Calculated properties

According to DFT (PBEsol), C1 F2 Y2 [P-3m1] has a unit cell volume (Z = 1) of 72.07 Å³.